## intermetallic Sc<sub>2</sub>Pt<sub>2</sub>InAl<sub>3</sub> (Cm)
r2SCAN results
nearest neighbours (Pt–Al): 2.50 Å
nearest neighbours (Pt–In): 2.71 Å
nearest neighbours (Sc–Pt): 2.72 Å